First-principles data

[PBEsol+DMFT] Hf2Zr2MnFe3 (P4mm), superlattice with a 2 + 2 repeat: electronic specific-heat coefficient γ = 19.656 mJ/(mol K²)
[r²SCAN] YCoC (P42/mmc): vib. entropy (50 K) = 4.8 J/(mol K), vib. entropy (100 K) = 20.1 J/(mol K), vib. entropy (200 K) = 48.9 J/(mol K), vib. entropy (298 K) = 71.1 J/(mol K), vib. entropy (600 K) = 117.0 J/(mol K), vib. entropy (1000 K) = 153.6 J/(mol K)
[r2SCAN+rVV10] CsDyS2 (P6_3/mmc): vib. entropy (50 K) = 22.0 J/(mol K), vib. entropy (100 K) = 57.6 J/(mol K), vib. entropy (200 K) = 112.0 J/(mol K), vib. entropy (298 K) = 148.8 J/(mol K), vib. entropy (600 K) = 216.4 J/(mol K), vib. entropy (1000 K) = 266.8 J/(mol K)
[PBEsol+DMFT] CuCoPd2As2 (P-4m2): electronic specific-heat coefficient γ = 16.782 mJ/(mol K²)